Simulation summary

According to r2SCAN+rVV10, AuInMoS4 (space group Pc, No. 7) has a net moment of 0.0 μB per atom. According to r2SCAN+U, AcCr2LaO8 (space group I-4m2, No. 119) has a net moment of 0.0 μB per atom. According to r2SCAN+rVV10, CeLaRb2Se4 (space group P2/m, No. 10) has a net moment of 0.0 μB per atom. At the r²SCAN level, Cu21IrMg14Rh6 (space group P-1, No. 2) shows a net moment of 0.0 μB per atom.